Computed values

HSE06 run on Ba₃Sr₄Sn₄ (space group Immm) finished: computed bandgap = 0.38 eV
r2SCAN+rVV10 run on Zr₃PtC (space group Pnma) finished: computed bandgap = 0.00 eV
HSE06 run on Al₅N₃PAs (space group R3m), at 5 GPa finished: computed bandgap = 0.00 eV
HSE06 run on ZrAuIn (space group F-43m) finished: computed bandgap = 0.68 eV
HSE06 run on ordered Mg₀.₅Hg₀.₅S (space group C2/m), on the lattice of MgHgSe2 finished: computed bandgap = 2.48 eV
LDA run on ordered Cd₀.₅Zn₀.₅S (space group P-4m2) finished: computed bandgap = 1.20 eV
DD-r2SCANH with spin-orbit coupling run on Na₂Sn₂Br₃Cl₃ (space group R3) finished: computed bandgap = 4.57 eV
HSE06 run on WTe0.5Se1.5 (space group P63/mmc), random alloy finished: computed bandgap = 1.47 eV
HSE06 run on HfTi₃Mo₂Pt₂ (space group I4mm) finished: computed bandgap = 0.00 eV
HSE06 run on MnRhAs₂ (space group Pmn2₁) finished: computed bandgap = 0.00 eV
PBEsol+DMFT run on YFeI (space group P-3m1), on the lattice of YGaI finished: computed bandgap = 0.00 eV
r2SCAN run on SrLa4AcGa5HfO18 (space group P3) finished: computed bandgap = 4.55 eV